Computed values

Calculations on NbPt6Ni2 intermetallic [C2/m, no. 12] with MACE-MPA-0 (machine-learned potential) yield a cell volume V (18 atoms) of 268.1 Å³.